First-principles data

When rhombohedral As1 Ge1 Sb1 Te1 in R3m, no. 160 is calculated with r2SCAN+rVV10, the computed energy band gap is 0.0 eV.

We ran r2SCAN+rVV10 on amorphous Si74Ti15B11 oxide (remark: a learned potential made the glass) and found that its dens. is 2.325 g/cm^3, its Young's modulus is 56.442 GPa, its ⟨CN_cation⟩ is 3.971, its average nearest-neighbor bond length is 1.633 Å and its formation energy is -2.967 eV atom⁻¹.

We ran r²SCAN on trigonal Fe8 Hf1 W3 in P3m1, no. 156 and found that its Hf 5d PDOS at EF (states/eV/Hf atom) is 0.86, its W 5d PDOS at EF (states/eV/W atom) is 1.28 and its Fe 3d PDOS at EF (states/eV/Fe atom) is 0.57.

When tetragonal Mg1 Ni1 Rh1 Sc1 in P4mm, no. 99 is calculated with r²SCAN, the width of the energy range where the principal components of Re ε differ in sign is 0.00 eV and the average interband ε₂ between 800 and 2500 nm is 59.

We ran r²SCAN on monoclinic Hf1 Mn1 Na1 S3 in P2_1/m, no. 11 and found that its ΔEf is -1.4 eV atom⁻¹.

When La2Ni4Sn3Ge in P-4m2 is calculated with r²SCAN, the N(EF) including spin-orbit coupling is 0.65 per eV per atom.

When cubic Br6 Fr2 La1 Na1 in Fm-3m, no. 225 is calculated with r2SCAN+rVV10, the average net Bader charge per Fr atom is 0.88 e, the average net Bader charge per Na atom is 0.87 e, the average net Bader charge per La atom is 1.99 e and the average net Bader charge per Br atom is -0.77 e.

We ran r2SCAN+rVV10 on tetragonal Al6 Ga2 Li2 Na2 Ru7 in I4/mmm, no. 139 and found that its computed energy band gap is 0.0 eV.

When orthorhombic C2 N7 Pt1 Sr6 in P2_12_12, no. 18 is calculated with HSE, the computed min. direct gap is 1.11 eV.

We ran r²SCAN on orthorhombic Co5 Ga1 La5 in Cmcm, no. 63 and found that its density of states at the Fermi level is 0.71 per eV per atom.

We ran HSE06 + spin-orbit coupling on holes in CaYAlO4 in I4mm and found that its thermopower at 300 K for a doping level of 1e+18 cm⁻³ is 596 μV K⁻¹, its thermopower at 300 K for a doping level of 1e+19 cm⁻³ is 398 μV K⁻¹, its thermopower at 300 K for a doping level of 1e+20 cm⁻³ is 200 μV K⁻¹ and its thermopower at 300 K for a doping level of 1e+21 cm⁻³ is 62 μV K⁻¹.

When cubic Al4 Ba1 Sr1 in F-43m, no. 216 is calculated with r²SCAN, the reflectance trough wavelength is 400 nm and the reflectivity at the dip is 52 %.

When Pb3Po2At2 in C2/m is calculated with r2SCAN+rVV10, the Pb 6s orbital occupancy per atom is 2.0, the occupied Pb 6s band center relative to the valence band maximum is -7.93 eV, the Pb 6p orbital occupancy per atom is 1.8, the occupied Pb 6p band center relative to the valence band maximum is -2.99 eV, the Po 6p orbital occupancy per atom is 4.3 and the occupied Po 6p band center relative to the valence band maximum is -1.85 eV.

When a Ga-for-Ti substitution in monoclinic Br9 Rb1 Ti2 in P2/c, no. 13 is calculated with DD-RSH-CAM, the (0/-1) level relative to the valence band maximum is 1.57 eV and the (0/-1) level's depth below the conduction band minimum is 2.33 eV.

When trigonal iron(II) bromide in P-3m1, no. 164 is calculated with vdW-DF-cx, the local spin moment on Fe is 3.44 μ_B. In experiments on it, the ordered moment is 4.4 μB (CdI2 type, for Fe, extrapolated to 0 K).

When In5Al3P5As3 in P3m1 is calculated with PET-OMAD-S (machine-learned potential), the V/N is 24 Å3/atom.

We ran r2SCAN with HSE06 band edges on Ru on C's site in Si2(CN2)N2 in Aea2 and found that its 0–0 transition energy for electron capture starting from charge state 0 is 3.18 eV and its photoluminescence linewidth at 300 K for recombination of a conduction-band electron with the defect in charge state 0 is 0.84 eV.

When the hexagonal Nb3S4 (10-10)/orthorhombic Si2N2O (110) interface is calculated with r2SCAN+rVV10 (remark: this method failed a lab check: work of separation), the work of interfacial separation is 1.47 J m⁻².

We ran r²SCAN on tetragonal Fe1 Ge1 La1 in I4_1md, no. 109 (remark: not the ground state) and found that its total magnetic moment per atom is 0.9 μB per atom.

When triclinic C14H12F2N6O2S in P-1, no. 2 is calculated with r2SCAN+rVV10, the average net Bader charge per C atom is 0.44 e, the average net Bader charge per H atom is 0.14 e, the average net Bader charge per O atom is -1.37 e, the average net Bader charge per N atom is -1.15 e, the average net Bader charge per S atom is 3.26 e and the average net Bader charge per F atom is -0.69 e.

When trigonal Ga1 In1 P2 in P3m1, no. 156 ([1-100] axis strained uniaxially by -1.5%) is calculated with EV93, the computed energy band gap is 1.1 eV. Experiment gives unstrained Ga1 In1 P2 (phase not stated) a band gap of 1.86 eV (lattice-matched to GaAs; varies with ordering).

When monoclinic As1 Ni1 P2 Si1 in Cm, no. 8 is calculated with r²SCAN, the absorptive part of the interband relative permittivity at 0.5 eV is 14, the absorptive part of the interband relative permittivity at 0.75 eV is 20, the absorptive part of the interband relative permittivity at 1 eV is 21, the absorptive part of the interband relative permittivity at 1.25 eV is 12, the absorptive part of the interband relative permittivity at 1.5 eV is 8.2 and the absorptive part of the interband relative permittivity at 2 eV is 15.

When triclinic Al1 Br4 Cd1 in P-1, no. 2 is calculated with r²SCAN, the r2SCAN gap without SOC is 3.07 eV.

We ran r2SCAN+rVV10 on tetragonal Br1 Cl1 O2 Sb2 in P4mm, no. 99 and found that its V/N is 19 Å3/atom.